Computed values

Crystal & Space group & System & Method & Remark & ω_max(Γ) [cm-1] \\
\hline
MgCd3Te4 & I-42m, #121 & - & r²SCAN+rVV10 & without LO-TO splitting & 252 \\
LiF2 & P-1, #2 & - & DFT-r2SCAN & without LO-TO splitting & 839 \\
C4F12O5Sb2 & C2/c & - & HSE06+D3(BJ) & without LO-TO splitting & 1716 \\
Pr3Si2S8Cl & C2/c & - & DFT-r2SCAN & has imaginary modes; without LO-TO splitting & 570 \\
Fe10SnSi & C2/m, #12 & - & SevenNet-l3i5 (machine-learned potential) & without LO-TO splitting & 288 \\
LiNbO3-type ZnSnO3 & R3c & +3% biaxial strain in the (11-20) plane & r²SCAN+D3(BJ)-ATM & without LO-TO splitting & 677 \\
IrSbSe4 & C2/m, #12 & - & r²SCAN+rVV10 & without LO-TO splitting & 242 \\
SiN & Pnnm, #58 & - & DFT-PBEsol & without LO-TO splitting & 984 \\
CoSnO2 & P63/mmc, #194 & - & DFT-HSE06 & without LO-TO splitting & 615 \\